Computed values

At the N12 level, the neutral V_Cd defect (site 6 of 6) in trigonal Cd6SSeTe4 (P3m1) (36-atom cell, μi = μi(pure element)) (remark: doubtful: it includes the strain energy of another functional's geometry) shows a formation energy of 2.96 eV. At the DFT-LDA level, the neutral V_N defect (site 4 of 4) in monoclinic Y6ScAlN8 (P2/m) (32-atom cell, μi = μi(pure element)) (remark: doubtful: it includes the strain energy of another functional's geometry) shows a formation energy of 3.90 eV. At the OFR2 level, the neutral H_i defect in cubic CaYIr4 (F-43m) (24-atom cell, μi = μi(pure element)) (remark: doubtful: it includes the strain energy of another functional's geometry) shows a formation energy of 0.20 eV. According to MACE-MPA-0 (machine-learned potential), a neutral P interstitial in In2AlP3 (Pm) (24-atom cell, from the pure elements) (remark: doubtful) has a formation energy of 2.14 eV. According to HSE, a neutral Ca vacancy in Ca2Ir4ZnGe3 (P-4m2) (30-atom cell, from the pure elements) (remark: doubtful: it includes the strain energy of another functional's geometry) has a formation energy of 3.71 eV. At the r²SCAN level, a neutral O vacancy in RuIrO4 (Cmmm) (site 4i at 0 0.31 0, O-rich) shows a formation energy of 3.81 eV. At the GGA-PBEsol level, the neutral V_S defect (5-fold site) in triclinic Ge6S3SeTe2 (P1) (24-atom cell, μi = μi(pure element)) shows a formation energy of 2.09 eV. At the r²SCAN level, the neutral V_Mg defect (5-fold site) in orthorhombic CaMg4Rh (Pmma) (24-atom cell, μi = μi(pure element)) shows a formation energy of 1.48 eV. According to PET-OMat-S (machine-learned potential), the neutral V_Sc defect in cubic ScZrNi2 (Fm-3m) (32-atom cell, μi = μi(pure element)) has a formation energy of 2.13 eV. At the GGA-PBEsol level, the neutral V_W defect in monoclinic LiYbW2O8 (P2/c) (48-atom cell, μi = μi(pure element)) (remark: doubtful) shows a formation energy of 12.16 eV. According to r²SCAN, the neutral V_S defect in orthorhombic PbZrS3 (Pnma) (S-rich limit) has a formation energy of 2.74 eV. According to PET-OMat-S (machine-learned potential), a neutral Ba vacancy in BaCa2LaNi (P4/mmm) (30-atom cell, from the pure elements) has a formation energy of 0.70 eV.